DFT results

KSr2OsO5 (Immm)
functional: HSE
calculated direct gap Eg^dir: 2.64 eV

CaPd₅Bi₂ (I4/mmm)
functional: r²SCAN
unscreened free-carrier plasma energy ħω_p: 3.75 eV
lowest plasmon energy ħω_pl: 9.90 eV
Q_LSP (−ε′/ε″) at 633 nm: 0.36
solar absorptivity of the opaque material: 38 %
T_lum (film thickness 10 nm): 25 %
hyperbolic spectral bandwidth Δ(ħω): 0.00 eV

Mg₂Pt₄Si₃ (Cmce)
functional: r²SCAN
real part of the dielectric function at 633 nm: -6.3
imaginary part of the dielectric function at 633 nm: 15

Tl3Cr2PuSe6 (C2/m)
functional: r2SCAN+rVV10
abs(m_spin) on Cr (SOC): 3.05 Bohr magnetons
abs(m_spin) on Pu (SOC): 4.52 Bohr magnetons
total spin magnetic moment with spin-orbit coupling: 10.85 μB per formula unit